CsLaFeZr6Cl18 in P-31c was studied in r2SCAN+rVV10, where its field gradient Vzz (Cs) equals 3.44 ×10²¹ V/m², its field gradient's asymmetry (Cs) equals 0.00, its quadrupole coupling size (Cs) equals 0.285 MHz, its highest NQR line (Cs) equals 0.061 MHz, its field gradient Vzz (La) equals -1.67 ×10²¹ V/m² and its field gradient's asymmetry (La) equals 0.00.

Within r²SCAN, Sc$_{3}$MgN in P2$_{1}$/m, monoclinic is found to have a field gradient Vzz (Mg) of -0.86 ×10²¹ V/m², a field gradient's asymmetry (Mg) of 0.48, a quadrupole coupling size (Mg) of 4.15 MHz, a highest NQR line (Mg) of 1.19 MHz, a field gradient Vzz (N) of 0.35 ×10²¹ V/m² and a field gradient's asymmetry (N) of 0.00.

Within r2SCAN+rVV10, Pb$_{4}$O$_{2}$SCl$_{2}$ in C2/m, monoclinic is found to have a field gradient Vzz (O) of 1.55 ×10²¹ V/m², a field gradient's asymmetry (O) of 0.49, a quadrupole coupling size (O) of 0.960 MHz, a highest NQR line (O) of 0.276 MHz, a field gradient Vzz (S) of -6.00 ×10²¹ V/m² and a field gradient's asymmetry (S) of 0.19.

Within HSE, Tl$_{2}$ThSe$_{3}$ in C2/m, monoclinic is found to have a calculated band gap of 2.4 eV.